First-principles data

PtCu14Au in Amm2 by r2SCAN => plasma frequency 6.41 eV, rms band velocity at the Fermi level 7.90 ×10⁵ m/s, bulk resistivity × electron mean free path 10.1 ×10⁻¹⁶ Ω m², lowest plasma frequency ωp 5.76 eV, maximum plasma frequency 7.01 eV, ρλ product along the best axis 9.01 ×10⁻¹⁶ Ω m²
BaSrGa4O8 in P-31m by r2SCAN => B/G 2.46, longitudinal acoustic velocity 5.51 km s⁻¹, speed of sound (transverse waves) 2.83 km s⁻¹, Debye-averaged speed of sound 3.17 km s⁻¹, θD 386 K, κ_min 1.0 W/(m K)
YRuAl11 in C2/m by r2SCAN => principal EFG component Vzz at the Y site -1.73 ×10²¹ V/m², ηQ(Y) 0.79, principal EFG component Vzz at the Ru site -1.71 ×10²¹ V/m², ηQ(Ru) 0.79, unsigned quadrupole coupling constant (QCC) of Ru 19.0 MHz, highest ν_NQR(Ru) 5.21 MHz
Rb2MnF5 in P4/mmm by r²SCAN+U => energy above the convex hull 0.0 meV/atom, density ρ 3.52 g/cm³
Cu2Au2Bi in P4/mbm by r2SCAN => atomic volume 17.4 Å^3/atom
KNi3SbO6 in C2/m by r²SCAN+U => area-averaged γ of the equilibrium crystal shape (ECS) 0.76 J m-2, fraction of the Wulff shape covered by the predominant {hkl} family 37 %, Wulff shape flatness 1.58, elongation of the equilibrium crystal habit 1.26, Wulff crystal sphericity 0.85, E_form (5 nm NP) -1.403 eV atom⁻¹
EuOI in P4/nmm by r²SCAN+rVV10 => second-order elastic constant C11 101 GPa, second-order elastic constant C12 41.7 GPa, second-order elastic constant C13 15.2 GPa, second-order elastic constant C33 26.5 GPa, second-order elastic constant C44 12.1 GPa, second-order elastic constant C66 36.7 GPa
Na2BaCeF8 in I-4m2 by r2SCAN => energy above the convex hull 28 meV/atom, atomization energy per atom 4.98 eV atom⁻¹, density ρ 4.27 g/cm³
Ge5S3Se2 in Immm by PBEsol => density ρ 5.122 g/cm³, average nearest-neighbor distance 2.683 Å, lattice parameter along the a axis 3.835 Å, cell length b 5.438 Å, unit-cell edge length c 19.19 Å, average Ge-site bond length (6 nearest neighbors) 2.715 Å
FePt2Al4 in R-3m by r2SCAN => plasma frequency 3.68 eV, rms band velocity at the Fermi level 6.02 ×10⁵ m/s, bulk resistivity × electron mean free path 23.7 ×10⁻¹⁶ Ω m², lowest plasma frequency ωp 2.91 eV, maximum plasma frequency 4.01 eV, ρλ product along the best axis 19.7 ×10⁻¹⁶ Ω m²
Mg2Co5AlB2 in P4/mbm by r2SCAN => worst-axis resistivity scaling figure of merit ρ0 × λ 26.7 ×10⁻¹⁶ Ω m²
LaAg2Au2 in Immm by vdW-DF-C09 => atomic volume 21.0 Å^3/atom